Computed values

Formula, Symmetry, System, Theory, Remark, Formation energy with Fermi level in mid gap [eV]
zircon-type LaVO₄, -, "vanadium self-interstitial, in the growth that favours it most", r2SCAN with HSE06 band edges, -, -0.82
BaCu₂O₂ (barium copper oxide), I4₁/amd, "interstitial H, in the growth that favours it most", r2SCAN with HSE06 band edges, -, 1.77
anatase TiO₂, -, "interstitial Al, in the growth that favours it most", r2SCAN with HSE06 band edges, further charges may be stable, -4.54
HgCdTe₂ (mercury cadmium telluride), P4̄m2, "substitutional Pr on the Hg site, in the growth that favours it most", r2SCAN+rVV10 with HSE06 band edges, -, 1.19